Sc2Se [I4/mmm] by PET-OMat-S (machine-learned potential) => cell volume 235.7 Å³, number of atoms in the cell 12
Hf2TiC3 [Immm] by SevenNet-0 (machine-learned potential) => unit cell volume (Z = 2) 142.3 Å³
GdCoC [P42/mmc] by r2SCAN => unit cell volume (Z = 2) 93.96 Å³
trigonal Ga₂AlP₂N [P3m1] by MACE-MPA-0 (machine-learned potential) => unit cell volume 103.0 Å³, number of atoms in the cell 6